First-principles data

Formula, Space group, Theory, Result
YRuO3, Pnma, r²SCAN, Y RMS displacement per axis at 0 K 0.036 Å; Ru RMS displacement per axis at 0 K 0.030 Å; O RMS displacement per axis at 0 K 0.054 Å
CsGdO12P4, #14, r²SCAN, Cs RMS displacement per axis at 0 K 0.047 Å; Gd RMS displacement per axis at 0 K 0.031 Å; P RMS displacement per axis at 0 K 0.041 Å; O RMS displacement per axis at 0 K 0.059 Å
chalcopyrite AgGaSe2, -, r2SCAN+rVV10, Ag RMS displacement per axis at 0 K 0.056 Å; Ga RMS displacement per axis at 0 K 0.046 Å; Se RMS displacement per axis at 0 K 0.046 Å
BaO7Si2Zr, #14, r²SCAN, Ba RMS displacement per axis at 0 K 0.038 Å; Zr RMS displacement per axis at 0 K 0.033 Å; Si RMS displacement per axis at 0 K 0.041 Å; O RMS displacement per axis at 0 K 0.058 Å
BiF7Ge, #4, r²SCAN, Bi RMS displacement per axis at 0 K 0.032 Å; Ge RMS displacement per axis at 0 K 0.036 Å; F RMS displacement per axis at 0 K 0.067 Å
F6MgSrV, #163, r2SCAN+U, Sr RMS displacement per axis at 0 K 0.042 Å; Mg RMS displacement per axis at 0 K 0.052 Å; V RMS displacement per axis at 0 K 0.044 Å; F RMS displacement per axis at 0 K 0.066 Å
Ba2S2SiTe2, #11, r2SCAN+rVV10, Ba RMS displacement per axis at 0 K 0.042 Å; Si RMS displacement per axis at 0 K 0.050 Å; Te RMS displacement per axis at 0 K 0.044 Å; S RMS displacement per axis at 0 K 0.055 Å
BaAlH5, Pna21, r²SCAN, Ba RMS displacement per axis at 0 K 0.042 Å; Al RMS displacement per axis at 0 K 0.055 Å; H RMS displacement per axis at 0 K 0.145 Å
PRhZr, #62, r²SCAN, Zr RMS displacement per axis at 0 K 0.033 Å; Rh RMS displacement per axis at 0 K 0.034 Å; P RMS displacement per axis at 0 K 0.043 Å
L12 Ir3V, -, r²SCAN, V RMS displacement per axis at 0 K 0.040 Å; Ir RMS displacement per axis at 0 K 0.026 Å
LaBiO4, C2/c, r²SCAN, La RMS displacement per axis at 0 K 0.032 Å; Bi RMS displacement per axis at 0 K 0.028 Å; O RMS displacement per axis at 0 K 0.059 Å
KSn2(PO4)3, R-3, r²SCAN, K RMS displacement per axis at 0 K 0.070 Å; Sn RMS displacement per axis at 0 K 0.031 Å; P RMS displacement per axis at 0 K 0.039 Å; O RMS displacement per axis at 0 K 0.060 Å